First-principles data

PbSnSe₂ (space group R3̄m) by DFT (r2SCAN) → unit cell volume (hexagonal axes) 340.8 Å³, number of formula units Z 3
Rb₅Li₆B₁₁O₂₂ (space group C2) by hybrid DFT (HSE06) → volume of the conventional unit cell (Z = 2) 1103 Å³, volume per atom 12.53 Å³
LiSr₄BiTe₃ (space group P6₃/mmc) by r2SCAN+rVV10 → unit cell volume 622.3 Å³, number of atoms in the cell 18
InGa₄BAs₆ (space group Pm) by DFT (PBEsol) → conventional cell volume 262.7 Å³, number of atoms in the cell 12
MgHg₃S₂Te₂ (space group P3m1) by PBE+D3(BJ) → unit cell volume 237.2 Å³, number of formula units Z 1
AgSb (space group Cmcm) by MACE-MPA-0 (machine-learned potential) → volume of the conventional unit cell 188.0 Å³, number of formula units Z 4
SrIr2 (space group Fd-3m) by DFT (r2SCAN) → volume of the conventional unit cell 458.3 Å³, number of formula units Z 8
BaCdO₂ (space group P3₁21) by optPBE-vdW → conventional cell volume (12 atoms) 243.8 Å³
Ag₂YGaGeO₆ (space group C2) by DFT (r2SCAN) → volume of the conventional unit cell (Z = 2) 310.9 Å³
Cu₄Al₃ (space group Pm) by DFT (r2SCAN) → unit cell volume (Z = 3) 279.1 Å³
Ba2NH (space group P-3m1) by PET-OMAD-S (machine-learned potential) → unit-cell volume 89.56 Å³, number of formula units Z 1
BaAl₂ZrO₆ (space group P4/mmm) by DFT (PBEsol) → conventional cell volume (Z = 1) 104.6 Å³